Cu4Rh2Ti5Al in I4mm by PBEsol → unit cell volume (24 atoms) 334.2 Å³
Cd<sub>5</sub>Zn(OH)S<sub>5</sub>Cl in No. 11 by HSE06+D3 → unit cell volume 597.5 Å³, number of formula units Z 2